Simulation summary

DFT-PBEsol run on Ni5CoSi3 (I-4m2) finished: unit cell volume (Z = 2) = 215.6 Å³
optB88-vdW run on 2H-WTe2 finished: volume of the unit cell = 163.7 Å³, number of formula units Z = 2